r²SCAN gives Sr2Cd2SbAsF2 (Pmma) a modulus of rigidity (G) of 25 GPa and a modulus of elasticity of 63 GPa. HSE06+BSE predicts that RbNa2F3 (Immm) has a binding energy of the lowest Q = 0 exciton of 1.656 eV, a spectral position of the lowest-energy bright exciton of 6.078 eV and a n_BSE(589 nm) of 1.466. r²SCAN predicts that rhombohedral Cd3Mg2Te5 (R3m) (biaxially strained by +2.4% in the (0001) plane) has a volume of 35.6 A^3/atom. r²SCAN predicts that cubic V6PtSn (Pm-3) has a real part ε1 of the complex permittivity for 633 nm light of -2.5 and an imaginary permittivity ε″ at 633 nm of 33. r²SCAN+rVV10 gives monoclinic C16H16FNO3 (P21) a formation energy of -0.19 eV atom⁻¹. r²SCAN predicts that monoclinic Ba2Mg9Al3 (C2/c) has a Vzz at the Ba nucleus of 2.23 ×10²¹ V/m², an EFG asymmetry parameter η at the Ba site of 0.33, a Ba quadrupolar coupling constant CQ (absolute value) of 12.7 MHz and a frequency of the uppermost Ba NQR line of 6.48 MHz. r²SCAN gives cubic V6NiSb (Pm-3) a V 3d partial density of states at the Fermi level per eV per V atom of 0.88, a Ni 3d partial density of states at the Fermi level per eV per Ni atom of 0.42, a Sb 5s partial density of states at the Fermi level per eV per Sb atom of 0.018 and a Sb 5p partial density of states at the Fermi level per eV per Sb atom of 0.14. r²SCAN+rVV10 predicts that tetragonal Pd5SnSe2 (I4/mmm) has an energy per unit area required to peel a layer from the bulk of 34.8 meV/Å², a per-atom exfoliation energy of 69 meV per atom, a single-layer electronic density of states at the Fermi energy of 0.47 per eV per atom, a single-layer work function Φ of 5.04 eV and a monolayer thickness t (top to bottom atomic plane) of 6.99 Å. r²SCAN gives KBaB5O9 (P21/c) an average volume of potassium atoms by Bader partitioning of 19.4 Å^3, an average volume of barium atoms by Bader partitioning of 24.9 Å^3, an average volume of boron atoms by Bader partitioning of 1.4 Å^3 and an average volume of oxygen atoms by Bader partitioning of 15.7 Å^3. rev-vdW-DF2 gives monoclinic Mo3TiSe4Te4 (Pm) a volume of 23.4 A^3/atom. HSE06 with spin–orbit coupling predicts that holes in wurtzite magnesium telluride (P63mc) has a (S²σ/τ)_max at T = 300 K of 7.2 ×10¹⁰ W/(m K² s), a (S²σ/τ)_max at T = 600 K of 20 ×10¹⁰ W/(m K² s) and a (S²σ/τ)_max at T = 900 K of 34 ×10¹⁰ W/(m K² s). r²SCAN gives tetragonal HfNi2Si2 (I4/mmm) a phonon contribution to the Helmholtz free energy (T = 50 K) of 46 meV per atom, a phonon contribution to the Helmholtz free energy (T = 100 K) of 44 meV per atom, a phonon contribution to the Helmholtz free energy (T = 200 K) of 30 meV per atom, a phonon contribution to the Helmholtz free energy (T = 298 K) of 8 meV per atom, a phonon contribution to the Helmholtz free energy (T = 600 K) of -102 meV per atom and a phonon contribution to the Helmholtz free energy (T = 1000 K) of -305 meV per atom. r²SCAN predicts that tetragonal Y2ZrIn (P4/mmm) has a Vzz at the In nucleus of -2.37 ×10²¹ V/m², an EFG asymmetry parameter η at the In site of 0.00, an In quadrupolar coupling constant CQ (absolute value) of 44.2 MHz and a frequency of the uppermost In NQR line of 7.36 MHz. r²SCAN and r²SCAN+rVV10 predicts that SrBi2O(BO3)2 (P63/m) has a static relative permittivity of 23.8. r²SCAN+rVV10 gives orthorhombic CrPS3 (Pnma) an energy offset ΔE to the next same-spin valence band of 0.06 eV. r²SCAN gives orthorhombic Fe14NiIr (Cmmm) a volume of 11.9 A^3/atom.